tetragonal Bi2O2Se(103) on a cubic InP(110) substrate / r2SCAN+rVV10 / work per unit area to separate the interface into two free surfaces: 0.893 J/m2 / d_min (film–substrate): 2.16 Å / interface dipole potential: -0.308 eV